Computed values

Formula, Symmetry, Functional, Remark, Result
tetragonal Ta₂Ag₉Ni, P4/mmm, GGA-PBEsol, another spin order may be lower, total spin moment 2.47 μB per formula unit
monoclinic Ag₂NiMnO₄, P2/m, r²SCAN+U, -, total magnetic moment 0.00 μB per formula unit
rhombohedral CaUIr₂, R3̄m, GGA-PBE, -, total magnetic moment 0.53 μB/formula unit
orthorhombic Sc₃Se₅, Cmcm, r²SCAN+rVV10, -, net magnetic moment 0.00 μB/formula unit